Crystal & Symmetry & System & Theory & Remark & Result \\
\hline
scheelite LuVO$_{4}$ & - & N substituting for O (N$_\text{O}$) & r2SCAN with HSE06 band edges & further charges may be stable & trap level E$_{t}$ − E$_{v}$ (+3/+1) 1.66 eV; trap depth E$_{c}$ − E$_{t}$ (+3/+1) 2.52 eV; trap level E$_{t}$ − E$_{v}$ (+1/0) 1.70 eV; donor ionization energy (+1/0) 2.48 eV; acceptor ionization energy (0/−1) 2.08 eV; trap depth E$_{c}$ − E$_{t}$ (0/−1) 2.09 eV \\
Na3As & P63/mmc & Se on As's site & HSE06 & further charges may be stable & trap level E$_{t}$ − E$_{v}$ (+1/0) 0.74 eV; donor ionization energy (+1/0) 0.00 eV \\
BaBi$_{2}$B$_{4}$O$_{10}$ & P2$_{1}$/c, monoclinic & K substituting for Ba (K$_\text{Ba}$) & r2SCAN with HSE06 band edges & further charges may be stable & acceptor ionization energy (0/−1) 0.81 eV; trap depth E$_{c}$ − E$_{t}$ (0/−1) 3.89 eV \\
wurtzite-derived Mg$_{2}$PN$_{3}$ & - & O substituting for N (O$_\text{N}$), Wyckoff 8b, (x, y, z) = (0.14, 0.2, 0.55) & DD-RSH-CAM & - & trap level E$_{t}$ − E$_{v}$ (+1/−1) 4.19 eV; trap depth E$_{c}$ − E$_{t}$ (+1/−1) 1.82 eV \\
SrCuSeF & P4/nmm & O on F's site & r2SCAN with HSE06 band edges & - & acceptor ionization energy (0/−1) 0.11 eV; trap depth E$_{c}$ − E$_{t}$ (0/−1) 2.38 eV \\
cubic diamond (C) & - & complex of B on a lattice site and Be on a lattice site (B$_\text{C}$–Be$_\text{C}$) & HSE06 & - & acceptor ionization energy (0/−1) 0.70 eV; trap depth E$_{c}$ − E$_{t}$ (0/−1) 4.61 eV; trap level E$_{t}$ − E$_{v}$ (−1/−2) 3.44 eV; trap depth E$_{c}$ − E$_{t}$ (−1/−2) 1.86 eV \\
Li$_{8}$TaNb$_{7}$O$_{24}$ (lithium tantalum niobium oxide) & R3, rhombohedral & antisite Nb on the Ta sublattice (Nb$_\text{Ta}$) & HSE06 & further charges may be stable & trap level E$_{t}$ − E$_{v}$ (+4/0) 1.04 eV; trap depth E$_{c}$ − E$_{t}$ (+4/0) 4.09 eV \\
AlN (aluminum nitride) & F$\bar{4}$3m, cubic & Be substituting for Al (Be$_\text{Al}$) & r2SCAN with HSE06 band edges & further charges may be stable & acceptor ionization energy (0/−1) 1.57 eV; trap depth E$_{c}$ − E$_{t}$ (0/−1) 2.99 eV \\
InSe$_{3}$ (indium selenide) & P1, triclinic & Br substituting for Se (Br$_\text{Se}$), site 1a: 0.56 0.9 0.86 & HSE06 & - & trap level E$_{t}$ − E$_{v}$ (+1/−1) 1.05 eV; trap depth E$_{c}$ − E$_{t}$ (+1/−1) 0.35 eV \\
beta-Ga2O3 & C2/m & Fe on Ga's site next to interstitial H & HSE06 & - & trap level E$_{t}$ − E$_{v}$ (+2/+1) 0.31 eV; trap depth E$_{c}$ − E$_{t}$ (+2/+1) 3.87 eV; trap level E$_{t}$ − E$_{v}$ (+1/0) 3.12 eV; donor ionization energy (+1/0) 1.07 eV \\
Cu$_{2}$HgSiSe$_{2}$S$_{2}$ & Fmm2, orthorhombic & Se vacancy (V$_\text{Se}$) & r2SCAN with HSE06 band edges & - & trap level E$_{t}$ − E$_{v}$ (+2/0) 0.06 eV; trap depth E$_{c}$ − E$_{t}$ (+2/0) 1.26 eV \\
ZnRhF5 & C2/c & In on Zn's site & HSE06 & further charges may be stable & trap level E$_{t}$ − E$_{v}$ (+1/0) 2.47 eV; donor ionization energy (+1/0) 0.76 eV \\
Mg$_{2}$Ti$_{3}$O$_{8}$ (magnesium titanium oxide) & P6$_{3}$mc, hexagonal & Mn substituting for Mg (Mn$_\text{Mg}$), Wyckoff position 2b at (1/3, 2/3, 0.39) & r2SCAN with HSE06 band edges & - & trap level E$_{t}$ − E$_{v}$ (+2/+1) 2.92 eV; trap depth E$_{c}$ − E$_{t}$ (+2/+1) 1.47 eV \\
Ta2O3(TeO3)2 & P21/c & interstitial O & r2SCAN with HSE06 band edges & further charges may be stable & trap level E$_{t}$ − E$_{v}$ (+2/+1) 1.70 eV; trap depth E$_{c}$ − E$_{t}$ (+2/+1) 2.97 eV; trap level E$_{t}$ − E$_{v}$ (+1/−2) 1.98 eV; trap depth E$_{c}$ − E$_{t}$ (+1/−2) 2.69 eV \\
monoclinic ZrO2 & P21/c & Y on Zr's site next to Y on Zr's site & r²SCAN & the host may rearrange around Y_Zr–Y_Zr(+1) & trap level E$_{t}$ − E$_{v}$ (+1/0) -0.14 eV \\
InGaN2 & I-42d & interstitial N & HSE06 & further charges may be stable & trap level E$_{t}$ − E$_{v}$ (+2/+1) 0.51 eV; trap depth E$_{c}$ − E$_{t}$ (+2/+1) 0.99 eV \\